Computed values

orthorhombic Mo5Rh6Pd (Immm, no. 71) was studied in r2SCAN, where its interband ε2 (3 eV) equals 27 and its interband ε2 (5 eV) equals 8.7.

Within r2SCAN, WPd14Cu (P4/mmm) is found to have an interband ε2 (3 eV) of 14 and an interband ε2 (5 eV) of 5.6.

Within r2SCAN, tetragonal Pd5PbSb (P4/mmm, no. 123) is found to have an interband ε2 (3 eV) of 10 and an interband ε2 (5 eV) of 6.3.

Within r2SCAN, orthorhombic BaLaMg10 (Pmmm, no. 47) is found to have an interband ε2 (3 eV) of 7.7 and an interband ε2 (5 eV) of 1.8.

Within r2SCAN+rVV10, tetragonal La3CuN (P4/mbm, no. 127) is found to have an interband ε2 (3 eV) of 8.0 and an interband ε2 (5 eV) of 6.0.

Nb3AuGa (P213) was studied in r2SCAN, where its interband ε2 (3 eV) equals 19 and its interband ε2 (5 eV) equals 9.2.

tetragonal HfNi15Si4 (P4/mmm, no. 123) was studied in r2SCAN, where its interband ε2 (0.5 eV) equals 28, its interband ε2 (0.75 eV) equals 51, its interband ε2 (1 eV) equals 53, its interband ε2 (1.25 eV) equals 56, its interband ε2 (1.5 eV) equals 54 and its interband ε2 (2 eV) equals 31.

NiPd5Zn6 (Cmmm) was studied in r2SCAN, where its interband ε2 (3 eV) equals 8.7 and its interband ε2 (5 eV) equals 7.2.

hexagonal Ag3InGa3 (P63/mmc, no. 194) was studied in r2SCAN, where its interband ε2 (3 eV) equals 6.8 and its interband ε2 (5 eV) equals 2.8.

Within r2SCAN, trigonal BaSrPd2P2 (P-3m1, no. 164) is found to have an interband ε2 (0.5 eV) of 0.57, an interband ε2 (0.75 eV) of 7.3, an interband ε2 (1 eV) of 22, an interband ε2 (1.25 eV) of 10, an interband ε2 (1.5 eV) of 6.5 and an interband ε2 (2 eV) of 5.2.

Within r2SCAN, hexagonal LaScZn4 (P6/mmm, no. 191) is found to have an interband ε2 (3 eV) of 7.4 and an interband ε2 (5 eV) of 8.6.

Within r2SCAN, YMg11In (C2/m) is found to have an interband ε2 (3 eV) of 6.5 and an interband ε2 (5 eV) of 1.4.

Within r2SCAN, hexagonal Mg6AgSn (P-6m2, no. 187) is found to have an interband ε2 (3 eV) of 8.1 and an interband ε2 (5 eV) of 1.4.

Within r2SCAN, cubic TaNb (Pm-3m, no. 221) is found to have an interband ε2 (0.5 eV) of 6.6, an interband ε2 (0.75 eV) of 4.9, an interband ε2 (1 eV) of 6.3, an interband ε2 (1.25 eV) of 8.4, an interband ε2 (1.5 eV) of 9.0 and an interband ε2 (2 eV) of 9.3.

TiMnC (P-62m) was studied in r2SCAN, where its interband ε2 (0.5 eV) equals 32, its interband ε2 (0.75 eV) equals 22, its interband ε2 (1 eV) equals 22, its interband ε2 (1.25 eV) equals 16, its interband ε2 (1.5 eV) equals 29 and its interband ε2 (2 eV) equals 31.

Within r2SCAN, orthorhombic AgZn2Ga3 (Fddd, no. 70) is found to have an interband ε2 (3 eV) of 15 and an interband ε2 (5 eV) of 2.7.

Within r2SCAN, monoclinic CaAu2P (Cm, no. 8) is found to have an interband ε2 (3 eV) of 23 and an interband ε2 (5 eV) of 5.5.

Within r2SCAN, monoclinic MgAg4Au (C2/m, no. 12) is found to have an interband ε2 (0.5 eV) of 70, an interband ε2 (0.75 eV) of 32, an interband ε2 (1 eV) of 13, an interband ε2 (1.25 eV) of 7.0, an interband ε2 (1.5 eV) of 4.5 and an interband ε2 (2 eV) of 2.7.

Within r2SCAN, orthorhombic Sr8In2Al (Immm, no. 71) is found to have an interband ε2 (3 eV) of 6.9 and an interband ε2 (5 eV) of 3.4.

Within r2SCAN, tetragonal BaMgGaSn2 (I-4m2, no. 119) is found to have an interband ε2 (3 eV) of 16 and an interband ε2 (5 eV) of 5.4.

Within r2SCAN, orthorhombic Ca3LaS4 (Cmmm, no. 65) is found to have an interband ε2 (0.5 eV) of 0.07, an interband ε2 (0.75 eV) of 0.15, an interband ε2 (1 eV) of 1.4, an interband ε2 (1.25 eV) of 0.74, an interband ε2 (1.5 eV) of 0.39 and an interband ε2 (2 eV) of 0.82.

Y2Ni3AuSn4 (P-4m2) was studied in r2SCAN, where its interband ε2 (0.5 eV) equals 34, its interband ε2 (0.75 eV) equals 34, its interband ε2 (1 eV) equals 26, its interband ε2 (1.25 eV) equals 17, its interband ε2 (1.5 eV) equals 16 and its interband ε2 (2 eV) equals 14.

orthorhombic NiRhAs (Pnma, no. 62) was studied in r2SCAN, where its interband ε2 (3 eV) equals 14 and its interband ε2 (5 eV) equals 7.5.

Within r2SCAN, Ag6S2F (C2/m) is found to have an interband ε2 (3 eV) of 8.1 and an interband ε2 (5 eV) of 6.2.